DFT results

formula  symmetry  case  method  result
RuSmSi  P4/nmm, No. 129  (103) slab, top layer Si (out of RuSi), then Sm, Ru (out of RuSi) and RuSi  r²SCAN  Δz of surface Si (positive away from the slab center) -0.22 angstrom
TaInF6  Fm-3m, No. 225  (100) slab, top layer F, then InTaF4  r²SCAN  Δz of surface F (positive away from the slab center) -0.30 angstrom
beryllium hypophosphite (Be(H2PO2)2)  P4_12_12, No. 92  (001) slab, top layer H, then P  r2SCAN+rVV10  Δz of surface H (positive away from the slab center) -0.59 angstrom
Ga4Ca3  Immm, No. 71  (103) slab, top layer Ca, then Ga  r²SCAN  Δz of surface Ca (positive away from the slab center) -0.20 angstrom
dihafnium sulfide (Hf2S)  P6_3/mmc, No. 194  (10-10) slab, top layer a half-occupied layer of S, then Hf  r²SCAN  Δz of surface S (positive away from the slab center) 0.07 angstrom
NiCoCr4S8  F-43m  (310) surface, ending in half a plane of S over Cr (out of NiCoCr2), half a plane of S, half a plane of Cr2S4, half a plane of S, NiCoCr (out of NiCoCr2), half a plane of S and Cr2S4  r²SCAN  Δz of surface S (positive away from the slab center) -0.05 angstrom
NiLaB3O7  Cmme, No. 67  (001) slab, top layer a half-occupied layer of B, then 2 B and 5 O  r2SCAN+U  Δz of surface B (positive away from the slab center) 0.07 angstrom
SnZnCa  P6_3/mmc, No. 194  (10-10) slab, top layer a half-occupied layer of Ca, then ZnSn  r²SCAN  Δz of surface Ca (positive away from the slab center) -0.24 angstrom
Sn2Zn2AsP3  C2, No. 5  (100) slab, top layer a half-occupied layer of P, then ZnSn  r²SCAN  Δz of surface P (positive away from the slab center) 0.02 angstrom
CuNbTe2  P21/m  (10-2) surface, ending in Te (out of CuTe) over Cu (out of CuTe) and Nb  r²SCAN  Δz of surface Te (positive away from the slab center) 0.04 angstrom
Ni8GeSi7  P-1, No. 2  (010) slab, top layer Ni, then Si, Ni, Si and Ge  r²SCAN  Δz of surface Ni (positive away from the slab center) -0.13 angstrom
Na2MnN4H8  P2_1/c, No. 14  (10-1) slab, top layer H, then H and Mn  r²SCAN  Δz of surface H (positive away from the slab center) 0.22 angstrom
V4SiSe4S4  F-43m, No. 216  (210) slab, top layer Se (out of VSe), then S (out of SeS2), V, SeS (out of SeS2), V (out of VSe) and Si  r²SCAN  Δz of surface Se (positive away from the slab center) -0.02 angstrom
Al4BaS7  Pmn2_1, No. 31  (010) slab, top layer Ba (out of BaS3), then 3 S (out of BaS3) and 2 Al  r²SCAN  Δz of surface Ba (positive away from the slab center) -0.85 angstrom
Ca2BaGe3O9  P-1, No. 2  (001) slab, top layer O, then 2 O  r²SCAN  Δz of surface O (positive away from the slab center) -0.16 angstrom
LaSc3(BO3)4  C2/c  (11-1) surface, ending in O over 2 O  r²SCAN  Δz of surface O (positive away from the slab center) -0.13 angstrom
cuprous oxide (Cu2O)  Cmcm, No. 63  (010) slab, top layer Cu, then O  r²SCAN  Δz of surface Cu (positive away from the slab center) -0.25 angstrom
Cr5UP3  P2_1/m, No. 11  (10-1) slab, top layer U, then 2 Cr  r²SCAN  Δz of surface U (positive away from the slab center) -0.21 angstrom
cubic dititanium carbide  -  (111) slab, top layer a half-occupied layer of C, then 4 Ti  r²SCAN  Δz of surface C (positive away from the slab center) -0.20 angstrom
tricopper silicide (Cu3Si)  Pmmn, No. 59  (100) slab, top layer Cu3Si, then Cu3Si  r²SCAN  Δz of surface Cu (positive away from the slab center) 0.02 angstrom; Δz of surface Si (positive away from the slab center) 0.06 angstrom
SrMg2As2  P-3m1  (10-12) surface, ending in half a plane of Sr over Mg  r2SCAN+rVV10  Δz of surface Sr (positive away from the slab center) -0.14 angstrom
MoNb7  P4/mmm, No. 123  (110) slab, top layer MoNb7, then MoNb7  r²SCAN  Δz of surface Nb (positive away from the slab center) -0.08 angstrom; Δz of surface Mo (positive away from the slab center) -0.16 angstrom
Cs3Y2N9H18  R-3c, No. 167  (11-20) slab, top layer 2 H, then 2 H and 2 Cs  r²SCAN  Δz of surface H (positive away from the slab center) 0.01 angstrom
sodium triniobate (NaNb3O8)  Ibam, No. 72  (011) slab, top layer O, then O  r²SCAN  Δz of surface O (positive away from the slab center) 0.18 angstrom